Simulation summary

r2SCAN+rVV10 gives Hg5TeSe4 [P3m1] a bulk modulus of 50 GPa. DFT-r2SCAN gives HfMg2Sc2 [I4/mmm, no. 139] a bulk modulus of 57 GPa. DFT-r2SCAN gives Sr2SnIrO6 [P21/c] a bulk modulus of 173 GPa. DFT-r2SCAN predicts that Cu7Rh [Fm-3m, no. 225] has a bulk modulus of 176 GPa. DFT-r2SCAN predicts that AlAuSm [Pnma, no. 62] has a bulk modulus of 95 GPa. DFT-r2SCAN gives Pd12Ti3Sc [P4/mmm, no. 123] a bulk modulus of 188 GPa. DFT-HSE06 gives Ru4W [I4/m, no. 87] a bulk modulus of 346 GPa. PET-OMat-S (machine-learned potential) predicts that AgFe4Hf [F-43m, no. 216] has a bulk modulus of 112 GPa. DFT-r2SCAN gives HBO2 [Cc] a bulk modulus of 74 GPa. SevenNet-l3i5 (machine-learned potential) predicts that Al4IrNi2Co [Pmmm, no. 47] has a bulk modulus of 182 GPa. SevenNet-0 (machine-learned potential) predicts that Tl2Ba3P4 [C2/c, no. 15] has a bulk modulus of 28 GPa. DFT-r2SCAN gives RuNiY2 [P4/mmm, no. 123] a bulk modulus of 100 GPa. DFT-r2SCAN predicts that Au4Cu3 [I4/mmm, no. 139] has a bulk modulus of 154 GPa. r2SCAN+rVV10 predicts that C11H9ClCuN9 [P21/m, no. 11] has a bulk modulus of 18 GPa. DFT-r2SCAN gives Ir6CuGa5 [Cmmm] a bulk modulus of 250 GPa. PET-MAD-S 1.6 (machine-learned potential) predicts that AlGaInSb3 [I4mm, no. 107] has a bulk modulus of 53 GPa. DFT-PBEsol predicts that Ru4CaB4 [P42/n, no. 86] has a bulk modulus of 231 GPa. r2SCAN+rVV10 gives NiAu2(NH3)2(CN)4 [C2/c] a bulk modulus of 28 GPa. DFT-r2SCAN predicts that Ga3AuCa2 [Cm, no. 8] has a bulk modulus of 63 GPa. DFT-r2SCAN gives NiBaGe [Pnma, no. 62] a bulk modulus of 46 GPa. DFT-PBEsol gives Bi2LuLa [P4/mmm, no. 123] a bulk modulus of 56 GPa. DFT-r2SCAN predicts that In2IrNd [Cmcm, no. 63] has a bulk modulus of 96 GPa. DFT-r2SCAN predicts that Al9Ru2Ca [P6/mmm, no. 191] has a bulk modulus of 91 GPa. DFT-r2SCAN predicts that Zn4Cu5Mg [P4/mmm, no. 123] has a bulk modulus of 117 GPa.